{"compound": "Tl₂U₂O₇", "space_group": "C2/m", "method": "DFT (r2SCAN)", "hull distance [meV per atom]": 33, "atomization energy per atom [eV/atom]": 5.82, "mass density [g/cm3]": 8.27, "ΔHf (incl. SOC) [eV/atom]": -2.634}
{"compound": "Mn₃Ge", "space_group": "Pm3̄m", "system": "uniaxial strain ∥ [001]: +3%, transverse dimensions constant", "method": "DFT-PBEsol", "mean NN distance [Å]": 2.541, "min. Mn–1NN distance [Å]": 2.541, "first-shell Mn bond distance (max.) [Å]": 2.579}
{"compound": "Nd2SnS5", "space_group": "Pbam", "system": "at 600 K", "method": "DFT (r2SCAN)", "50% thermal conductivity accumulation frequency at 100 nm grain size [cm⁻¹]": 70, "90% thermal conductivity accumulation frequency at 100 nm grain size [cm⁻¹]": 149}
{"compound": "Pt₄Ge₃SiTe₄", "space_group": "R3", "system": "temperature: 300, bands: hse06, carriers: holes, doping: 19", "method": "AMSET without the carriers' screening of phonons (r²SCAN's bands fitted to HSE06's, with spin-orbit coupling)", "hole mobility at room temperature (AMSET) [cm²/(V s)]": 1197, "AMSET hole mobility along the second-best axis at room temperature [cm²/(V s)]": 1128, "relative contribution of polar optical phonons to hole scattering in the pure crystal at room temperature [%]": 90, "intrinsic hole–polar-phonon scattering rate at room temperature [per ps]": 5.9, "μp from AMSET at room temperature and 10¹⁹ holes/cm³ [cm²/(V s)]": 728, "AMSET electrical conductivity at room temperature for a hole concentration of 10¹⁹ cm⁻³ [S/cm]": 1166}